Calculated properties

- Hg3ZnS4 (P-43m), holes: HSE06+SOC S (900 K, doping 1e+18 cm⁻³) 703 uV/K, S (900 K, doping 1e+19 cm⁻³) 540 uV/K, S (900 K, doping 1e+20 cm⁻³) 343 uV/K, S (900 K, doping 1e+21 cm⁻³) 159 uV/K
- MgO (Fm-3m), F on O's site next to N on O's site: PBE0 ε(+2/+1) − E<sub>v</sub> 0.98 eV, ε(+1/0) − E<sub>v</sub> 2.38 eV